Calculated properties

At the MACE-MPA-0 (machine-learned potential) level, ZnSnSi2O7 (C2) shows a unit-cell volume of 257.9 Å³, a number of atoms in the cell of 22 and a volume per atom of 11.72 Å³.
At the HSE06 level, CuMg3O4 (Pm-3m) shows a unit-cell volume (Z = 1) of 74.64 Å³.
At the HSE06 level, Ga2AlAs2Sb5 (R3m) shows a unit-cell volume (hexagonal axes) of 896.3 Å³ and a number of formula units Z of 3.
At the PBE level, Cd3SSe2 (Immm) shows a unit-cell volume (12 atoms) of 271.8 Å³.
According to PET-OMAD-S (machine-learned potential), KCl2 (C2/m) has a unit-cell volume of 372.4 Å³, a number of formula units Z of 4 and a volume per atom of 31.04 Å³.
According to SevenNet-0 (machine-learned potential), CaRuO3 (Pnma) has a unit-cell volume of 235.0 Å³ and a number of atoms in the cell of 20.
At the HSE06 level, type-I clathrate Sn shows a unit-cell volume of 1819 Å³ and a number of atoms in the cell of 46.
At the r2SCAN+rVV10 level, Li3TiS3Br (Amm2) shows a unit-cell volume of 273.9 Å³ and a number of atoms in the cell of 16.
According to HISS, Cr3N (P-6m2) (remark: doubtful) has a unit-cell volume of 49.57 Å³ and a number of formula units Z of 1.
According to PET-OMAD-S+D3(BJ) (machine-learned potential), WSSe (P-3m1) has a unit-cell volume of 105.6 Å³ and a number of atoms in the cell of 6.
According to r2SCAN, Sc2HfZr2Pt5 (Cmcm) has a unit-cell volume of 752.8 Å³, a number of formula units Z of 4 and a volume per atom of 18.82 Å³.
At the r2SCAN level, GeSiO4 (C2221) shows a unit-cell volume of 344.2 Å³ and a number of formula units Z of 4.
According to PET-MAD-S 1.6 (machine-learned potential), Ca2Cu4Se3S (Cm) has a unit-cell volume of 379.2 Å³ and a number of atoms in the cell of 20.
According to PBE, CSi4 (Imma) has a unit-cell volume of 318.6 Å³ and a number of atoms in the cell of 20.
According to PBEsol, InAl4P3As2 (Imm2) has a unit-cell volume of 445.9 Å³ and a number of formula units Z of 2.
According to PBE, NbTiSi2 (Pmmm) has a unit-cell volume (Z = 1) of 61.18 Å³.